OFR2 predicts that NbPtS2Se2 (Pm) has an electronic DOS in a window of about ±0.2 eV centered on the Fermi energy of 0.526 states/eV per atom.